DFT results

## ZrNiAuAl (No. 164)
PET-OMat-S (machine-learned potential) results
G_H: 54.43 GPa
VRH Young's modulus: 144.3 GPa
single-crystal elastic constant C11: 217.1 GPa
single-crystal elastic constant C12: 108.3 GPa
single-crystal elastic constant C13: 93.98 GPa
single-crystal elastic constant C33: 212.3 GPa

## Y3Ni8Ir (R-3m)
r2SCAN results
PDOS(E_F) of yttrium 4d orbitals per eV per atom of Y: 0.40
PDOS(E_F) of nickel 3d orbitals per eV per atom of Ni: 0.74
PDOS(E_F) of iridium 5d orbitals per eV per atom of Ir: 0.46

## Ba2P7Cl (No. 11)
r2SCAN+rVV10 results
remark: without LO-TO splitting
maximum zone-center phonon frequency (no LO-TO splitting): 484 cm^-1

## Hg8Cd15PdSe16S8 (P1)
r2SCAN+rVV10 results
mean atomic volume: 27.2 Å³ per atom

## K2Ce2NpS6 (C2/m)
r2SCAN+rVV10 results
bulk modulus B_0: 34 GPa

## Ti6Fe5Ga (No. 71)
r2SCAN results
free-carrier plasma frequency: 3.76 eV
√⟨v_F²⟩: 3.62 ×10⁵ m/s
ρ_0λ product: 14.1 ×10⁻¹⁶ Ω m²
ω_p,min: 3.17 eV
largest principal plasma frequency: 4.13 eV
ρ_0λ along the best axis: 12.1 ×10⁻¹⁶ Ω m²

## AgZn2AlSe4 (No. 121), at T = 300 K
r2SCAN results
frequency below which phonons contribute 50% of κ_L in 100 nm grains: 54 cm^-1
frequency below which phonons contribute 90% of κ_L in 100 nm grains: 113 cm^-1

## trigonal SrZn2P2 (0001)/rhombohedral TlBiS2 (0001) junction
r2SCAN+rVV10 results
W_sep: 0.343 J m-2
d_min (film–substrate): 2.75 Å
interface dipole: 0.634 eV